Simulation summary

[DFT (PBEsol)] cubic ZrWV4 [F-43m]: unit-cell volume = 355.8 Å³, number of atoms in the cell = 24, volume per atom = 14.83 Å³